Computed values

Mg2SnGeS6 (R3) was studied in r²SCAN+D3(BJ), where its mean electron mass equals 0.65 m_e. Within DFT-r2SCAN, BaNi3Zn2 (P6/mmm, hexagonal) is found to have a bulk modulus of 95 GPa. InGeTe2 (R-3m, rhombohedral) was studied in r²SCAN+rVV10, where its bulk modulus equals 53 GPa. Sc4IrCu3 (R-3m, rhombohedral) was studied in DFT-r2SCAN, where its elastic constant (C11) equals 177 GPa, its elastic constant (C12) equals 82.5 GPa, its elastic constant (C13) equals 76.5 GPa, its elastic constant (C33) equals 182 GPa, its elastic constant (C44) equals 42.8 GPa and its elastic constant (C14) equals -7.2 GPa. Within DFT-r2SCAN, Na3MnRh3S8 (R-3m, rhombohedral) is found to have a distance to the next valence band of its spin of 0.00 eV. Within DFT (LDA), InAl3P3Sb (Pmm2, orthorhombic) is found to have an energy of formation of -0.36 eV/atom. TiGa2Al2 (I4/mmm) was studied in DFT-r2SCAN, where its density equals 4.97 g/cm³, its energy above competing phases equals 35 meV/atom, its cohesive energy equals 3.83 eV/atom and its states at Fermi level equals 0.54 per eV per atom. Within r²SCAN+rVV10, V2Mn3CoPb2 (R3m, rhombohedral) is found to have an energy of formation of 0.45 eV/atom. Within r²SCAN with HSE06 band edges, C_O in CaTe3O8 (C2/c, monoclinic) (8f site at (0.1, 0.24, 0.12)) is found to have a transition level above valence band (+4/+2) of 1.09 eV and a transition level below conduction band (+4/+2) of 2.61 eV. Cr2VTe4 (C2/m) was studied in DFT-r2SCAN, where its sizes of spin moments (with spin-orbit coupling, Cr) equals 3.33 μB, its sizes of spin moments (with spin-orbit coupling, V) equals 2.46 μB, its sizes of spin moments (with spin-orbit coupling, Te) equals 0.18 μB and its net spin moment (with spin-orbit coupling) equals 9.05 μB per formula unit. Zn2Ga (Fd-3m, cubic) was studied in DFT-r2SCAN, where its states at the Fermi level equals 0.28 per eV per atom. Within r²SCAN+U, NaFeIn2F6 (Fm-3m, cubic) is found to have an electron density of states mass of 34 m_e, an effective density of conduction states at 300 K of 5e+21 per cm³, a distance to the next conduction band of its spin of 0.00 eV, a hole mass of 2.4 m_e, a hole density of states mass of 5.8 m_e and an effective density of valence states at 300 K of 3.5e+20 per cm³. Within DFT-HSE06, Cs2Sr2PAs (P4mm, tetragonal) is found to have a theoretical smallest direct gap of 1.919 eV. Ru2VGa (Fm-3m, cubic) was studied in HSE06+SOC, where its undoped Seebeck coefficient (300 K) equals -31 μV/K, its undoped Seebeck coefficient (600 K) equals -7 μV/K and its undoped Seebeck coefficient (900 K) equals 15 μV/K. TaS2 (Cmcm, orthorhombic) was studied in r²SCAN+D3(BJ), where its theoretical band gap equals 0.00 eV. Within DFT-PBEsol, HfTi2C2 (R-3m, rhombohedral) is found to have a lowest optical phonon at the zone centre (negative if imaginary) of 174.4 cm⁻¹. Within PET-OMAD-S (machine-learned potential), La3TiSb5 (P63/mcm) (-1% uniaxial strain along [11-20]) is found to have a volume of 26.9 Å³/atom. Within PET-OMat-S (machine-learned potential), a (11-20)-oriented NiGeO3 surface (R-3, rhombohedral) (4.9 Å thick layer) is found to have a surface energy of 1.33 J/m2. Fr2AgBr5 (I4mm) was studied in r²SCAN+rVV10, where its mean electron mass equals 4.30 m_e. Hg3Sb2AsP3 (P31m, trigonal) was studied in HSE06+D3(BJ) (remark: doubtful: it relaxed to a cell whose proportions differ from the given one's by over 8%), where its volume equals 25.0 Å³/atom. Holes in Ba3Sc2S6 (I4/mmm, tetragonal) was studied in r²SCAN+SOC, where its Seebeck coefficient at 600 K (doping 1e+18 per cm³) equals 556 μV/K, its Seebeck coefficient at 600 K (doping 1e+19 per cm³) equals 358 μV/K, its Seebeck coefficient at 600 K (doping 1e+20 per cm³) equals 169 μV/K and its Seebeck coefficient at 600 K (doping 1e+21 per cm³) equals 57 μV/K. RuOs2 (Cmcm, orthorhombic) was studied in DFT-r2SCAN, where its energy of formation equals -0.01 eV/atom. RbPaO2S (P4mm, tetragonal) was studied in r²SCAN shifted to the HSE06 gap+SOC, where its refractive index at long wavelengths equals 2.14, its electronic permittivity equals 4.58, its refractive index at 589 nm equals 2.24, its birefringence at long wavelengths equals 0.264, its birefringence at 589 nm equals 0.349 and its Abbe number equals 14. Within r²SCAN+SOC, holes in Sr8Cu3In4N5 (Immm, orthorhombic) (remark: The undoped crystal's own electrons and holes change the coefficient by 10 μV/K or more up to 10²⁰ per cm³ at 300 K, up to 10²⁰ at 600 K and up to 10²¹ at 900 K, and the second set's often at heavier doping and lower temperature too. Those values, of which some even have their sign reversed, hang on the overlap, and on giving electrons and holes the same relaxation time. r2SCAN can close a real gap) is found to have a highest power factor over relaxation time (300 K) of 5.6 ×10¹⁰ W/(m K² s), a highest power factor over relaxation time (600 K) of 7.1 ×10¹⁰ W/(m K² s) and a highest power factor over relaxation time (900 K) of 6.8 ×10¹⁰ W/(m K² s). Ag5S (Cmmm, orthorhombic) was studied in DFT-r2SCAN, where its bulk modulus equals 95 GPa. Be_i in Zn3BeO4 (Pmn21, orthorhombic) was studied in DFT-HSE06 (remark: further charges may be stable), where its transition level above valence band (+2/+1) equals 3.26 eV, its transition level below conduction band (+2/+1) equals 0.22 eV, its transition level above valence band (+1/0) equals 3.43 eV and its transition level below conduction band (+1/0) equals 0.06 eV. Within DFT-r2SCAN, a (010)-oriented CaNi2P4 surface (Fddd, orthorhombic) (11.5 Å thick layer) is found to have a work function of 3.96 eV. Within DFT-HSE06, Mg4CdS5 (I-4m2, tetragonal) is found to have an electronic permittivity of 3.99, a refractive index of 2.00, a birefringence of 0.005, a reflectance below the gap of 0.111 and an electronic polarisability of 27.7 Å³ per formula unit. Within r²SCAN+rVV10, SiTe (Cmc21, orthorhombic) (calculated at 600 K) is found to have a lattice thermal conductivity within one 100 nm grain (a) of 4.4 W/(m K), a lattice thermal conductivity within one 100 nm grain (b) of 0.47 W/(m K) and a lattice thermal conductivity within one 100 nm grain (c) of 5.5 W/(m K). Neutral V_N in Y6In2N (Fm-3m, cubic) was studied in DFT-r2SCAN, where its change of the net moment by a vacancy equals 6.62 μB. Im-3m Na(111) on P-3m1 Sb2Te(0001) was studied in r²SCAN+rVV10, where its work of separation equals 1.02 J/m², its shortest distance across equals 2.93 Å and its contact potential equals -1.78 eV. Ba6Ag16N (Im-3m, cubic) was studied in DFT-r2SCAN, where its volume equals 23.9 Å³/atom.